Calculations on IrSc3 in Pm-3m, No. 221 with PBE yield a formation energy of -0.38 eV/atom.

Calculations on CrMnSb2 in Pmma, No. 51 with PBE yield a theoretical density of 7.20 g/cm^3, an energy relative to competing phases of 58 meV atom⁻¹, a cohesion energy of 3.30 eV/atom and a D(EF) of 0.47 per eV per atom.